Calculated properties

1. HoNiAl4(010) (space group Cmcm): r2SCAN non-dissociative H2S adsorption energy with the r2SCAN functional -0.87 eV